Calculated properties

## Ca2CoFe2N3 (C2/m)
r²SCAN results
total spin moment: 0.00 μB per formula unit

## CoNiSi (F-43m)
r²SCAN results
remark: another spin order may be lower
total spin moment: 2.03 μB per formula unit

## Ho3Pt4 (R-3)
r²SCAN results
remark: 4f moments left out
total spin moment: 0.00 μB per formula unit

## La2MgNi2 (P4/mbm)
r²SCAN results
total spin moment: 0.00 μB per formula unit